RhHgCd [Pmmm] by r2SCAN => volume of the conventional unit cell (3 atoms) 62.79 Å³
TaPtAl2 [I4/mmm] by PET-OMat-S (machine-learned potential) => unit cell volume 127.6 Å³, number of atoms in the cell 8
wurtzite MgTe [P63mc] by PET-OMat-S (machine-learned potential) => unit cell volume (4 atoms) 138.1 Å³, volume per atom 34.52 Å³
Mo4Cr5 [I4/mmm] by SevenNet-0 (machine-learned potential) => unit cell volume (Z = 2) 246.0 Å³, volume per atom 13.67 Å³